DFT results

[PBEsol, quasi-harmonic to first order, at constant pressure, with the electrons' part, if any] Tm4IrHg2Cd (P4/mmm): isobaric heat capacity Cp at 300 K (PBEsol) = 204.8 J/(mol K)